Simulation summary

EuSnSi3O9 (P-6c2, hexagonal); r2SCAN; separation of the two highest valence bands in the VBM spin channel 0.00 eV
SrCuW2O8 (P-1); r2SCAN; separation of the two highest valence bands in the VBM spin channel 0.22 eV
NaNi2CoF8 (Cmmm); r²SCAN+U; separation of the two highest valence bands in the VBM spin channel 0.00 eV
CsTiCl3 (cesium titanium trichloride) (C2/m, monoclinic); r²SCAN+U+rVV10; separation of the two highest valence bands in the VBM spin channel 0.01 eV
Tl2MnBrCl3 (Immm); r²SCAN+U+rVV10; separation of the two highest valence bands in the VBM spin channel 0.39 eV
NiGa2S4 (nickel gallium sulfide) (C2, monoclinic); r2SCAN; separation of the two highest valence bands in the VBM spin channel 0.16 eV
pyrochlore Dy2Tc2O7; r2SCAN; separation of the two highest valence bands in the VBM spin channel 0.00 eV
VO(SO4)·5H2O (Pmn21); r²SCAN+U+rVV10; separation of the two highest valence bands in the VBM spin channel 0.00 eV; absolute VBM↑–VBM↓ separation 1.13 eV
Ce4FeO10 (P2/c, monoclinic); r²SCAN+U; separation of the two highest valence bands in the VBM spin channel 0.00 eV
SrPuRuO6 (P-31c); r2SCAN; separation of the two highest valence bands in the VBM spin channel 0.00 eV
AuSe6Cl2 (P-1, triclinic); r²SCAN+rVV10; separation of the two highest valence bands in the VBM spin channel 0.39 eV
SrZnNi2F8 (Cmmm); r²SCAN+U; separation of the two highest valence bands in the VBM spin channel 0.00 eV
Ba2CmF8 (C2/m, monoclinic); r2SCAN; separation of the two highest valence bands in the VBM spin channel 0.18 eV; absolute VBM↑–VBM↓ separation 0.44 eV
clinopyroxene CaNiGe2O6; r²SCAN+U; separation of the two highest valence bands in the VBM spin channel 0.00 eV
C28H24CoN6O8 (P-1, triclinic); r²SCAN+rVV10; separation of the two highest valence bands in the VBM spin channel 0.04 eV; absolute VBM↑–VBM↓ separation 0.19 eV
Mg4FeO5 (P-1); r²SCAN+U; separation of the two highest valence bands in the VBM spin channel 1.07 eV
KTlCoCl4 (P21/m, monoclinic); r²SCAN+U+rVV10; separation of the two highest valence bands in the VBM spin channel 0.00 eV
PuBr3Cl (Imma, orthorhombic); r²SCAN+rVV10; separation of the two highest valence bands in the VBM spin channel 0.01 eV
Cs2KCrCl6 (Fm-3m, cubic); r²SCAN+U+rVV10; separation of the two highest valence bands in the VBM spin channel 0.00 eV
AgCr(SO4)2 (C2/m, monoclinic); r²SCAN+U; separation of the two highest valence bands in the VBM spin channel 0.00 eV
MnGaAlSe4 (I-4, tetragonal); r²SCAN+rVV10; separation of the two highest valence bands in the VBM spin channel 0.11 eV
LiCm(CN2)2 (P21/m, monoclinic); r2SCAN; separation of the two highest valence bands in the VBM spin channel 0.15 eV
AcPuO5 (Immm, orthorhombic); r2SCAN; separation of the two highest valence bands in the VBM spin channel 0.13 eV
Sr3CoTaO7 (Fmm2, orthorhombic); r²SCAN+U; separation of the two highest valence bands in the VBM spin channel 0.00 eV